First-principles data

## WNi4 [I4/m], +2.4% uniaxial strain along [110]
PET-OMAD-S (machine-learned potential) results
min. optical phonon freq. at Γ (imag. as negative): 171.3 cm-1

## AgInSe<sub>2</sub> [R-3m], +1.5% uniaxial strain along [1-100]
PET-OMAD-S (machine-learned potential) results
min. optical phonon freq. at Γ (imag. as negative): 58.12 cm-1

## Cu2ZnCl4 [I-42m]
PBEsol results
min. optical phonon freq. at Γ (imag. as negative): 58.13 cm-1
average high-frequency dielectric constant: 4.125
direction-averaged n(0): 2.031

## CsAgAu2Se2 [C2/m]
PBEsol results
min. optical phonon freq. at Γ (imag. as negative): 38.40 cm-1

## RbNaZnO<sub>2</sub> [C2/c]
r2SCAN+D3(BJ) results
min. optical phonon freq. at Γ (imag. as negative): 63.18 cm-1
average high-frequency dielectric constant: 3.181
direction-averaged n(0): 1.784

## MoPt<sub>3</sub> [I4/mmm]
HSE06 results
min. optical phonon freq. at Γ (imag. as negative): 122.5 cm-1

## BaPtZn<sub>2</sub>Ga [I4mm]
PET-OMat-S (machine-learned potential) results
min. optical phonon freq. at Γ (imag. as negative): 58.68 cm-1

## InGa4P3As2 [I-4m2]
HSE06 results
min. optical phonon freq. at Γ (imag. as negative): 54.01 cm-1

## SrMgZnGa<sub>2</sub> [I-4m2]
PBEsol results
min. optical phonon freq. at Γ (imag. as negative): 89.53 cm-1
phonon-limited basal-plane resistivity at 300 K: 16.39 μΩ·cm
ρ<sub>ph</sub>(300 K) along c: 9.993 μΩ·cm
EPC constant λ: 0.357
electron mean free path (EMFP) at 300 K: 10.51 nm

## CsRbInGaO4 [I-4]
r²SCAN results
min. optical phonon freq. at Γ (imag. as negative): 67.31 cm-1
average high-frequency dielectric constant: 3.314
direction-averaged n(0): 1.820
signed birefringence (n<sub>ε</sub> − n<sub>ω</sub>): -0.030

## BaSrPdGa [R3m]
PET-OMAD-S (machine-learned potential) results
min. optical phonon freq. at Γ (imag. as negative): 51.96 cm-1

## Mo<sub>2</sub>Pd<sub>5</sub>Ir [Amm2], +3.38% shear strain between [100] and [001]
SevenNet-0 (machine-learned potential) results
min. optical phonon freq. at Γ (imag. as negative): 62.64 cm-1